crystal; symmetry; functional; theoretical band gap [eV]
NaCa3Si2N5; C2/c; DD-r²SCANH; 4.5